{"formula": "Sn2CrKCl8", "sg": "P-1, #2", "xc": "r²SCAN+U+rVV10", "DOS effective mass m_d* of the conduction band [mₑ]": 4.8, "effective conduction band density of states (300 K) [per cm³]": 2.6e+20, "energy difference from the first conduction band to the next with the same spin [eV]": 0.09, "E_CBM(opposite spin) − E_CBM [eV]": 1.09, "hole effective mass m_p* [mₑ]": 3.3, "hole DOS effective mass [mₑ]": 5.0}
{"formula": "tetragonal perovskite barium titanate", "xc": "r²SCAN", "DOS effective mass m_d* of the conduction band [mₑ]": 1.3, "effective conduction band density of states (300 K) [per cm³]": 3.8e+19, "energy separation to the next conduction band [eV]": 0.39, "hole effective mass m_p* [mₑ]": 1.6, "hole DOS effective mass [mₑ]": 3.3, "effective density of states in the valence band at room temperature [per cm³]": 1.5e+20}
{"formula": "CuCd2(AsO4)2", "sg": "P-1", "xc": "r²SCAN", "DOS effective mass m_d* of the conduction band [mₑ]": 21, "effective conduction band density of states (300 K) [per cm³]": 2.3e+21, "energy difference from the first conduction band to the next with the same spin [eV]": 0.25, "hole effective mass m_p* [mₑ]": 9.0, "hole DOS effective mass [mₑ]": 9.7, "effective density of states in the valence band at room temperature [per cm³]": 7.5e+20}
{"formula": "Cs2Br5Cl12", "sg": "C2/m", "xc": "r²SCAN+rVV10", "DOS effective mass m_d* of the conduction band [mₑ]": 7.3, "effective conduction band density of states (300 K) [per cm³]": 5e+20, "energy difference from the first conduction band to the next with the same spin [eV]": 2.36, "hole effective mass m_p* [mₑ]": 13, "hole DOS effective mass [mₑ]": 12, "effective density of states in the valence band at room temperature [per cm³]": 1.1e+21}
{"formula": "double perovskite CaBa2TeO6", "xc": "r²SCAN", "DOS effective mass m_d* of the conduction band [mₑ]": 0.49, "effective conduction band density of states (300 K) [per cm³]": 8.6e+18, "energy separation to the next conduction band [eV]": 1.16, "hole effective mass m_p* [mₑ]": 2.5, "hole DOS effective mass [mₑ]": 7.9, "effective density of states in the valence band at room temperature [per cm³]": 5.5e+20}
{"formula": "Pb2TeSe", "sg": "R-3m, #166", "xc": "r²SCAN+rVV10", "DOS effective mass m_d* of the conduction band [mₑ]": 0.36, "effective conduction band density of states (300 K) [per cm³]": 5.3e+18, "energy separation to the next conduction band [eV]": 0.78, "hole effective mass m_p* [mₑ]": 0.15, "hole DOS effective mass [mₑ]": 0.39, "effective density of states in the valence band at room temperature [per cm³]": 6e+18}
{"formula": "K3GeTe3", "sg": "C2/c, #15", "xc": "r²SCAN+rVV10", "DOS effective mass m_d* of the conduction band [mₑ]": 0.82, "effective conduction band density of states (300 K) [per cm³]": 1.9e+19, "energy separation to the next conduction band [eV]": 0.00, "hole effective mass m_p* [mₑ]": 2.9, "hole DOS effective mass [mₑ]": 2.2, "effective density of states in the valence band at room temperature [per cm³]": 8.4e+19}
{"formula": "ZrLi2Se2S", "sg": "Immm, #71", "xc": "r²SCAN", "DOS effective mass m_d* of the conduction band [mₑ]": 1.4, "effective conduction band density of states (300 K) [per cm³]": 4.1e+19, "energy separation to the next conduction band [eV]": 0.63, "hole effective mass m_p* [mₑ]": 0.37, "hole DOS effective mass [mₑ]": 0.50, "effective density of states in the valence band at room temperature [per cm³]": 8.9e+18}
{"formula": "ZrHf3O8", "sg": "P1, #1", "xc": "r²SCAN", "DOS effective mass m_d* of the conduction band [mₑ]": 4.0, "effective conduction band density of states (300 K) [per cm³]": 2e+20, "energy separation to the next conduction band [eV]": 0.10, "hole effective mass m_p* [mₑ]": 2.2, "hole DOS effective mass [mₑ]": 2.7, "effective density of states in the valence band at room temperature [per cm³]": 1.1e+20}
{"formula": "ErBaLiS3", "sg": "Cmcm, #63", "xc": "r²SCAN", "DOS effective mass m_d* of the conduction band [mₑ]": 0.52, "effective conduction band density of states (300 K) [per cm³]": 9.4e+18, "energy separation to the next conduction band [eV]": 0.69, "hole effective mass m_p* [mₑ]": 0.96, "hole DOS effective mass [mₑ]": 1.3, "effective density of states in the valence band at room temperature [per cm³]": 3.8e+19}
{"formula": "PbCoPuO6", "sg": "P-31c", "xc": "r²SCAN+U", "DOS effective mass m_d* of the conduction band [mₑ]": 27, "effective conduction band density of states (300 K) [per cm³]": 3.5e+21, "energy difference from the first conduction band to the next with the same spin [eV]": 0.00, "hole effective mass m_p* [mₑ]": 2.6, "hole DOS effective mass [mₑ]": 7.3, "effective density of states in the valence band at room temperature [per cm³]": 5e+20}
{"formula": "AgCeKTe3", "sg": "P21/m, #11", "xc": "r²SCAN+rVV10", "DOS effective mass m_d* of the conduction band [mₑ]": 34, "effective conduction band density of states (300 K) [per cm³]": 4.9e+21, "energy separation to the next conduction band [eV]": 0.00, "hole effective mass m_p* [mₑ]": 1.0, "hole DOS effective mass [mₑ]": 2.3, "effective density of states in the valence band at room temperature [per cm³]": 9e+19}
{"formula": "HoSrTlCl6", "sg": "P-31c, #163", "xc": "r²SCAN+rVV10", "DOS effective mass m_d* of the conduction band [mₑ]": 3.3, "effective conduction band density of states (300 K) [per cm³]": 1.5e+20, "energy separation to the next conduction band [eV]": 0.05, "hole effective mass m_p* [mₑ]": 0.95, "hole DOS effective mass [mₑ]": 0.91, "effective density of states in the valence band at room temperature [per cm³]": 2.2e+19}
{"formula": "AlNiNa2O4", "sg": "P2/m, #10", "xc": "r²SCAN+U", "DOS effective mass m_d* of the conduction band [mₑ]": 1.6, "effective conduction band density of states (300 K) [per cm³]": 4.9e+19, "E_CBM(opposite spin) − E_CBM [eV]": 1.68, "hole effective mass m_p* [mₑ]": 2.2, "hole DOS effective mass [mₑ]": 2.5, "effective density of states in the valence band at room temperature [per cm³]": 9.9e+19}
{"formula": "ScLiNaCl5", "sg": "C2/c, #15", "xc": "r²SCAN+rVV10", "DOS effective mass m_d* of the conduction band [mₑ]": 6.0, "effective conduction band density of states (300 K) [per cm³]": 3.6e+20, "energy separation to the next conduction band [eV]": 0.07, "hole effective mass m_p* [mₑ]": 3.1, "hole DOS effective mass [mₑ]": 3.7, "effective density of states in the valence band at room temperature [per cm³]": 1.8e+20}
{"formula": "SrGeP2", "sg": "I-42d, #122", "xc": "r²SCAN", "DOS effective mass m_d* of the conduction band [mₑ]": 1.0, "effective conduction band density of states (300 K) [per cm³]": 2.7e+19, "energy separation to the next conduction band [eV]": 0.47, "hole effective mass m_p* [mₑ]": 0.39, "hole DOS effective mass [mₑ]": 0.42, "effective density of states in the valence band at room temperature [per cm³]": 6.7e+18}
{"formula": "KLiCdO2", "sg": "C2/m", "xc": "r²SCAN", "DOS effective mass m_d* of the conduction band [mₑ]": 0.42, "effective conduction band density of states (300 K) [per cm³]": 6.9e+18, "energy separation to the next conduction band [eV]": 2.11, "hole effective mass m_p* [mₑ]": 2.4, "hole DOS effective mass [mₑ]": 3.8, "effective density of states in the valence band at room temperature [per cm³]": 1.9e+20}
{"formula": "EuSrF4", "sg": "P4/mmm, #123", "xc": "r²SCAN", "DOS effective mass m_d* of the conduction band [mₑ]": 0.32, "effective conduction band density of states (300 K) [per cm³]": 4.6e+18, "energy difference from the first conduction band to the next with the same spin [eV]": 0.92, "E_CBM(opposite spin) − E_CBM [eV]": 0.27, "hole DOS effective mass [mₑ]": 25, "effective density of states in the valence band at room temperature [per cm³]": 3.2e+21}
{"formula": "CsAgCrCl6", "sg": "C2", "xc": "r²SCAN+U+rVV10", "DOS effective mass m_d* of the conduction band [mₑ]": 14, "effective conduction band density of states (300 K) [per cm³]": 1.4e+21, "energy difference from the first conduction band to the next with the same spin [eV]": 1.80, "hole effective mass m_p* [mₑ]": 12, "hole DOS effective mass [mₑ]": 9.5, "effective density of states in the valence band at room temperature [per cm³]": 7.3e+20}
{"formula": "IrZnBaO5", "sg": "C2/c, #15", "xc": "r²SCAN", "DOS effective mass m_d* of the conduction band [mₑ]": 3.0, "effective conduction band density of states (300 K) [per cm³]": 1.3e+20, "energy difference from the first conduction band to the next with the same spin [eV]": 0.00, "hole effective mass m_p* [mₑ]": 5.0, "hole DOS effective mass [mₑ]": 11, "effective density of states in the valence band at room temperature [per cm³]": 9e+20}
{"formula": "Na2SrCoV2O8", "sg": "P21/c", "xc": "r²SCAN+U", "DOS effective mass m_d* of the conduction band [mₑ]": 2.3, "effective conduction band density of states (300 K) [per cm³]": 8.7e+19, "energy difference from the first conduction band to the next with the same spin [eV]": 0.03, "E_CBM(opposite spin) − E_CBM [eV]": 0.36, "hole effective mass m_p* [mₑ]": 12, "hole DOS effective mass [mₑ]": 9.6}
{"formula": "CrTa2O6", "sg": "P-1", "xc": "r²SCAN+U", "DOS effective mass m_d* of the conduction band [mₑ]": 2.7, "effective conduction band density of states (300 K) [per cm³]": 1.1e+20, "energy difference from the first conduction band to the next with the same spin [eV]": 0.02, "E_CBM(opposite spin) − E_CBM [eV]": 0.01, "hole effective mass m_p* [mₑ]": 2.6, "hole DOS effective mass [mₑ]": 5.1}
{"formula": "RuTlH2Cl8", "sg": "P-1, #2", "xc": "r²SCAN+rVV10", "DOS effective mass m_d* of the conduction band [mₑ]": 8.5, "effective conduction band density of states (300 K) [per cm³]": 6.2e+20, "energy difference from the first conduction band to the next with the same spin [eV]": 0.33, "hole effective mass m_p* [mₑ]": 30, "hole DOS effective mass [mₑ]": 15, "effective density of states in the valence band at room temperature [per cm³]": 1.4e+21}
{"formula": "SrNbAsO6", "sg": "P312", "xc": "r²SCAN", "DOS effective mass m_d* of the conduction band [mₑ]": 0.90, "effective conduction band density of states (300 K) [per cm³]": 2.2e+19, "energy separation to the next conduction band [eV]": 1.69, "hole effective mass m_p* [mₑ]": 8.9, "hole DOS effective mass [mₑ]": 16, "effective density of states in the valence band at room temperature [per cm³]": 1.6e+21}
{"formula": "PbTcO4Br", "sg": "C2/m", "xc": "r²SCAN+rVV10", "DOS effective mass m_d* of the conduction band [mₑ]": 4.2, "effective conduction band density of states (300 K) [per cm³]": 2.1e+20, "energy separation to the next conduction band [eV]": 0.14, "hole effective mass m_p* [mₑ]": 2.0, "hole DOS effective mass [mₑ]": 9.3, "effective density of states in the valence band at room temperature [per cm³]": 7.1e+20}
{"formula": "SnMoP2O8", "sg": "C2/m, #12", "xc": "r²SCAN+U", "DOS effective mass m_d* of the conduction band [mₑ]": 12, "effective conduction band density of states (300 K) [per cm³]": 9.9e+20, "energy difference from the first conduction band to the next with the same spin [eV]": 1.18, "hole effective mass m_p* [mₑ]": 3.3, "hole DOS effective mass [mₑ]": 2.7, "effective density of states in the valence band at room temperature [per cm³]": 1.1e+20}
{"formula": "UCl3·7H2O", "sg": "P-1, #2", "xc": "r²SCAN+rVV10", "DOS effective mass m_d* of the conduction band [mₑ]": 0.43, "effective conduction band density of states (300 K) [per cm³]": 7e+18, "energy difference from the first conduction band to the next with the same spin [eV]": 0.08, "E_CBM(opposite spin) − E_CBM [eV]": 0.06, "hole DOS effective mass [mₑ]": 26, "effective density of states in the valence band at room temperature [per cm³]": 3.2e+21}
{"formula": "CaY2MoO6", "sg": "P1", "xc": "r²SCAN+U", "DOS effective mass m_d* of the conduction band [mₑ]": 10, "effective conduction band density of states (300 K) [per cm³]": 8.2e+20, "energy difference from the first conduction band to the next with the same spin [eV]": 0.95, "hole effective mass m_p* [mₑ]": 16, "hole DOS effective mass [mₑ]": 14, "effective density of states in the valence band at room temperature [per cm³]": 1.3e+21}
{"formula": "CaSc2TiO6", "sg": "R3", "xc": "r²SCAN", "DOS effective mass m_d* of the conduction band [mₑ]": 23, "effective conduction band density of states (300 K) [per cm³]": 2.8e+21, "energy separation to the next conduction band [eV]": 0.01, "hole effective mass m_p* [mₑ]": 3.0, "hole DOS effective mass [mₑ]": 7.4, "effective density of states in the valence band at room temperature [per cm³]": 5e+20}
{"formula": "Sm2OS2", "sg": "P21/c, #14", "xc": "r²SCAN", "DOS effective mass m_d* of the conduction band [mₑ]": 4.0, "effective conduction band density of states (300 K) [per cm³]": 2e+20, "energy separation to the next conduction band [eV]": 0.00, "hole effective mass m_p* [mₑ]": 1.1, "hole DOS effective mass [mₑ]": 1.4, "effective density of states in the valence band at room temperature [per cm³]": 4.3e+19}
{"formula": "C26H24Br2CuN4O8", "sg": "P-1, #2", "xc": "r²SCAN+rVV10", "DOS effective mass m_d* of the conduction band [mₑ]": 13, "effective conduction band density of states (300 K) [per cm³]": 1.1e+21, "energy difference from the first conduction band to the next with the same spin [eV]": 0.38, "E_CBM(opposite spin) − E_CBM [eV]": 0.38, "hole DOS effective mass [mₑ]": 15, "effective density of states in the valence band at room temperature [per cm³]": 1.4e+21}
{"formula": "VNaH3BP2O10", "sg": "C2/c, #15", "xc": "r²SCAN+U", "DOS effective mass m_d* of the conduction band [mₑ]": 17, "effective conduction band density of states (300 K) [per cm³]": 1.7e+21, "energy difference from the first conduction band to the next with the same spin [eV]": 1.29, "hole DOS effective mass [mₑ]": 19, "effective density of states in the valence band at room temperature [per cm³]": 2e+21, "energy separation to the next valence band of the same spin [eV]": 0.31}